compound & symmetry & theory & total magnetic moment [μB/formula unit] \\
\hline
MnB4 & No. 58 & r2SCAN & 0.00 \\